First-principles data

Q: What does DFT (r2SCAN) give for Fe2IrPd (P4/mmm)?
A: The imaginary dielectric function ε2 (interband only) at 0.5 eV is 26, the imaginary dielectric function ε2 (interband only) at 0.75 eV is 33, the imaginary dielectric function ε2 (interband only) at 1 eV is 42, the imaginary dielectric function ε2 (interband only) at 1.25 eV is 52, the imaginary dielectric function ε2 (interband only) at 1.5 eV is 45 and the imaginary dielectric function ε2 (interband only) at 2 eV is 37.

Q: What does DFT (r2SCAN) give for Y2RhPd (Fm-3m)?
A: The imaginary dielectric function ε2 (interband only) at 3 eV is 8.2 and the imaginary dielectric function ε2 (interband only) at 5 eV is 10.

Task: estimate the DFT (r2SCAN) result for DyAl3 (P63/mmc).
Answer: imaginary dielectric function ε2 (interband only) at 3 eV 22 and imaginary dielectric function ε2 (interband only) at 5 eV 7.8

Q: What does DFT (r2SCAN) give for Y4PtAsS2 (P2/m)?
A: The imaginary dielectric function ε2 (interband only) at 0.5 eV is 48, the imaginary dielectric function ε2 (interband only) at 0.75 eV is 27, the imaginary dielectric function ε2 (interband only) at 1 eV is 14, the imaginary dielectric function ε2 (interband only) at 1.25 eV is 7.1, the imaginary dielectric function ε2 (interband only) at 1.5 eV is 6.3 and the imaginary dielectric function ε2 (interband only) at 2 eV is 4.1.

Q: What does DFT (r2SCAN) give for La4TiN5 (I4)?
A: The imaginary dielectric function ε2 (interband only) at 0.5 eV is 13, the imaginary dielectric function ε2 (interband only) at 0.75 eV is 4.0, the imaginary dielectric function ε2 (interband only) at 1 eV is 1.3, the imaginary dielectric function ε2 (interband only) at 1.25 eV is 1.9, the imaginary dielectric function ε2 (interband only) at 1.5 eV is 2.5 and the imaginary dielectric function ε2 (interband only) at 2 eV is 2.6.

Q: What does DFT (r2SCAN) give for Ba2PdIn7 (P-4m2)?
A: The imaginary dielectric function ε2 (interband only) at 3 eV is 11 and the imaginary dielectric function ε2 (interband only) at 5 eV is 4.6.

Task: estimate the DFT (r2SCAN) result for SrCa14Mg (P4/mmm).
Answer: imaginary dielectric function ε2 (interband only) at 3 eV 1.7 and imaginary dielectric function ε2 (interband only) at 5 eV 2.7

Q: What does DFT (r2SCAN) give for Mg5Sn3 (Cmmm)?
A: The imaginary dielectric function ε2 (interband only) at 0.5 eV is 25, the imaginary dielectric function ε2 (interband only) at 0.75 eV is 27, the imaginary dielectric function ε2 (interband only) at 1 eV is 35, the imaginary dielectric function ε2 (interband only) at 1.25 eV is 48, the imaginary dielectric function ε2 (interband only) at 1.5 eV is 48 and the imaginary dielectric function ε2 (interband only) at 2 eV is 35.

Q: What does DFT (r2SCAN) give for CrHfN (P4/nmm)?
A: The imaginary dielectric function ε2 (interband only) at 0.5 eV is 35, the imaginary dielectric function ε2 (interband only) at 0.75 eV is 23, the imaginary dielectric function ε2 (interband only) at 1 eV is 25, the imaginary dielectric function ε2 (interband only) at 1.25 eV is 23, the imaginary dielectric function ε2 (interband only) at 1.5 eV is 15 and the imaginary dielectric function ε2 (interband only) at 2 eV is 18.

Task: estimate the DFT (r2SCAN) result for TiPd5Al (P4/mmm).
Answer: imaginary dielectric function ε2 (interband only) at 0.5 eV 3.6, imaginary dielectric function ε2 (interband only) at 0.75 eV 10, imaginary dielectric function ε2 (interband only) at 1 eV 13, imaginary dielectric function ε2 (interband only) at 1.25 eV 20, imaginary dielectric function ε2 (interband only) at 1.5 eV 29 and imaginary dielectric function ε2 (interband only) at 2 eV 42

Q: What does DFT (r2SCAN) give for Pd8CuSi2 (C2/m)?
A: The imaginary dielectric function ε2 (interband only) at 3 eV is 10 and the imaginary dielectric function ε2 (interband only) at 5 eV is 5.3.

Task: estimate the DFT (r2SCAN) result for Sc6Ir5Sn (Immm).
Answer: imaginary dielectric function ε2 (interband only) at 0.5 eV 85, imaginary dielectric function ε2 (interband only) at 0.75 eV 103, imaginary dielectric function ε2 (interband only) at 1 eV 54, imaginary dielectric function ε2 (interband only) at 1.25 eV 27, imaginary dielectric function ε2 (interband only) at 1.5 eV 18 and imaginary dielectric function ε2 (interband only) at 2 eV 9.3

Q: What does DFT (r2SCAN) give for CaMg4Ag (Pmma)?
A: The imaginary dielectric function ε2 (interband only) at 3 eV is 3.9 and the imaginary dielectric function ε2 (interband only) at 5 eV is 1.8.

Task: estimate the DFT (r2SCAN) result for Sc7Sn3C2 (Cmmm).
Answer: imaginary dielectric function ε2 (interband only) at 3 eV 15 and imaginary dielectric function ε2 (interband only) at 5 eV 9.5

Q: What does DFT (r2SCAN) give for CaRhBi (Pnma)?
A: The imaginary dielectric function ε2 (interband only) at 0.5 eV is 65, the imaginary dielectric function ε2 (interband only) at 0.75 eV is 36, the imaginary dielectric function ε2 (interband only) at 1 eV is 23, the imaginary dielectric function ε2 (interband only) at 1.25 eV is 15, the imaginary dielectric function ε2 (interband only) at 1.5 eV is 9.8 and the imaginary dielectric function ε2 (interband only) at 2 eV is 7.9.

Q: What does DFT (r2SCAN) give for Cu3Au12Al (P4/mmm)?
A: The imaginary dielectric function ε2 (interband only) at 0.5 eV is 116, the imaginary dielectric function ε2 (interband only) at 0.75 eV is 44, the imaginary dielectric function ε2 (interband only) at 1 eV is 19, the imaginary dielectric function ε2 (interband only) at 1.25 eV is 10, the imaginary dielectric function ε2 (interband only) at 1.5 eV is 5.9 and the imaginary dielectric function ε2 (interband only) at 2 eV is 4.4.